Simulation summary

PtRh₂V (P4/mmm, no. 123) by DFT (r2SCAN) → elastic modulus c11 413 GPa, elastic modulus c12 181 GPa, elastic modulus c13 195 GPa, elastic modulus c33 422 GPa, elastic modulus c44 189 GPa, elastic modulus c66 183 GPa
Sr2TeF2 (I4/mmm) by r2SCAN + spin-orbit coupling → valence-band spin splitting 0.00 meV, α (VB spin splitting) 0.00 eV Å, CB spin splitting 0.00 meV, linear spin-splitting coefficient of the conduction band 0.00 eV Å
AgAu₄Ca₅ (P4/mmm, no. 123) by DFT (r2SCAN) (remark: metallic, and in good metals electrons carry most of the heat) → bulk/shear modulus ratio 2.57, longitudinal speed of sound 3.21 km s⁻¹, shear sound velocity 1.62 km s⁻¹, Debye sound velocity v_D 1.82 km s⁻¹, θ_Debye 188 K, κ_min 0.43 W m⁻¹ K⁻¹
calcium metaplumbate (C2/m, no. 12) by MACE-MPA-0+D3(BJ) (machine-learned potential) → B_0 97 GPa
Ba₆BiPt₂Tl (Amm2, no. 38) by r2SCAN+rVV10 → modulus of rigidity 11 GPa, E 28 GPa
Rb2AuF (R-3m) by DFT (LDA) → theoretical lowest direct band-gap energy E_dir 2.569 eV
amorphous Ge–As–Te–Se (31 at.% Ge, 13 at.% As, 44 at.% Te and 12 at.% Se) by r2SCAN with HSE06's shift (remark: a learned potential made the glass) → n (λ = 1550 nm) 4.119
B₇Co₃IO₁₃ (R3c, no. 161), T/K = 300 by r2SCAN+U → a-axis lattice thermal conductivity of a single 100 nm grain 4.0 W m⁻¹ K⁻¹, intragranular κ_lat along the b axis (grain size 100 nm) 4.0 W m⁻¹ K⁻¹, lattice contribution to the thermal conductivity along c within one grain of size 100 nm 4.5 W m⁻¹ K⁻¹
Mn₂Sb₂Sr (P3̄m1, no. 164), (101̄1)-oriented surface, Mn termination above Sb, from the bulk band edges by r2SCAN+rVV10 → surface ionization potential 3.60 eV
Pd2Pt2Au3 (C2/m) by DFT (r2SCAN) → DOS at E_F with SOC 0.88 per eV per atom
Fddd Ag2SO4(011) on Pnma Bi2S3(100) by r2SCAN+rVV10 → work of interfacial separation 0.68 J m-2, shortest interatomic distance across the interface 2.53 Å, interfacial dipole energy 0.77 eV
Na3AlF6 (P21/c) by r2SCANh → formation enthalpy -3.44 eV/atom [experiment: formation enthalpy -3297 kJ/mol, or -3.417 eV/atom (cryolite, monoclinic, 298 K)]
Fe₆Ge₆Tb (Cmcm, no. 63) by DFT (r2SCAN) → Drude plasma energy ħΩ_p 1.96 eV, rms band velocity at the Fermi level 2.45 ×10⁵ m/s, resistivity–mean free path product (ρλ) 33.5 ×10⁻¹⁶ Ω m², minimum plasma frequency 1.76 eV, Drude plasma energy (maximum over directions) 2.24 eV, product of resistivity and electron mean free path along the most favourable axis 28.0 ×10⁻¹⁶ Ω m²
ZnPt3O6 (Cmmm), Pt vacancy, site 2b at 0.5 0 0, in equilibrium with the phases into which the crystal would decompose by r2SCAN with HSE06 band edges (remark: further charges may be stable) → formation energy ΔE_f with the Fermi level at the center of the bandgap 1.30 eV
MgIr6P4 (P-6m2) by DFT (r2SCAN) → dip position in the reflection spectrum 700 nm, reflectance at the dip 41 %
Br₃ClPdTl₂ (Amm2, no. 38) by hybrid DFT (HSE06) → theoretical energy gap 1.51 eV